[r²SCAN+rVV10] BrEu₂F₂I (Pmma): magnetic moment = 14.00 μB per formula unit
[r2SCAN meta-GGA] AlFe₇ (Fm3̄m): magnetic moment = 18.78 μB per formula unit
[r²SCAN+U] Co₅CuO₈ (R3̄m): magnetic moment = 0.00 μB per formula unit
[MN12-SX] awaruite (FeNi₃): magnetic moment = 5.58 μB per formula unit
[r²SCAN+U] CrTaO4 (P21/c): magnetic moment = 0.00 μB per formula unit
[r2SCAN meta-GGA] N₂Ti₃Zn (P6₃/mmc): magnetic moment = 0.00 μB per formula unit
[r2SCAN meta-GGA] O₉Ra₃Sm₄ (R32) (remark: 4f moments left out): magnetic moment = 0.00 μB per formula unit
[rMS-RPBEl] manganese monogermanide (P2₁3) (remark: other calculations of this phase find no net moment): magnetic moment = 2.25 μB per formula unit
[GGA-PBE] Cr₃KO₈ (C2/m) (remark: other calculations of this phase find no net moment): magnetic moment = 3.0 μB per formula unit
[r²SCAN+rVV10] Ba3N2 (P-3m1): magnetic moment = 0.1 μB per formula unit
[r2SCAN meta-GGA] CoLa₂N₄Sr₂ (I4/mmm): magnetic moment = 0.00 μB per formula unit
[GGA-PBE] YRe4Si2 (Cmmm): magnetic moment = 0.00 μB per formula unit
[r²SCAN+rVV10] zirconium fluoride (I4/mmm): magnetic moment = 0.00 μB per formula unit
[HSE06 hybrid DFT] La₂Mn₄Sn₄Y (Immm) (remark: not the ground state): magnetic moment = 17.20 μB per formula unit
[GGA-PBEsol] Al₈CrW (C2/m) (remark: another spin order may be lower): magnetic moment = 0.95 μB per formula unit
[r2SCAN meta-GGA] Tm2Ni2In (P4/mbm) (remark: 4f moments left out): magnetic moment = 0.00 μB per formula unit
[GGA-PBE] KGa3 (I-4m2): magnetic moment = 0.00 μB per formula unit
[r2SCAN meta-GGA] GeSiTi (C2/c): magnetic moment = 0.00 μB per formula unit
[r²SCAN+rVV10] Bi₂InLi₄Tl (P3̄m1): magnetic moment = 0.00 μB per formula unit
[HSE06+D3] CsCl-type CoHf: magnetic moment = 1.0 μB per formula unit
[r2SCAN meta-GGA] BeIr₃Ni₂ (P4/mmm): magnetic moment = 0.00 μB per formula unit
[r2SCAN meta-GGA] MgTe₃Zn₂ (Cc): magnetic moment = 0.00 μB per formula unit
[r²SCAN+U] nickel tantalate (Pbcn): magnetic moment = 0.00 μB per formula unit
[r2SCAN meta-GGA] Au₆Pd₂Ru (Immm) (remark: doubtful; another spin order may be lower): magnetic moment = 2.76 μB per formula unit
[r2SCAN meta-GGA] Ge₅Ta₂Ti₄ (Ibam): magnetic moment = 0.00 μB per formula unit
[GGA-PBEsol] FeO₆Sc₂V (P2₁/c) (remark: doubtful; another spin order may be lower): magnetic moment = 3.0 μB per formula unit
[MS-B86bl] Al₂CoNi₃ (P2/m) (remark: another spin order may be lower): magnetic moment = 2.40 μB per formula unit
[GGA-PBE] Cu₂GaPd (F4̄3m): magnetic moment = 0.00 μB per formula unit
[GGA-PBEsol] AlAu₂Cu (Pmm2): magnetic moment = 0.00 μB per formula unit
[revTPSS] Al₄Co₆MnV (I4/mmm) (remark: another spin order may be lower): magnetic moment = 6.29 μB per formula unit
[vdW-DF-cx] manganese orthovanadate (P1̄) (remark: another spin order may be lower): magnetic moment = 15.00 μB per formula unit
[r2SCAN meta-GGA] Li2LaIn (P63/mmc): magnetic moment = 0.6 μB per formula unit